Calculated properties

Q: What does r²SCAN+rVV10 give for copper disulphide [Pnnm]?
A: The unit cell volume (Z = 2) is 96.84 Å³.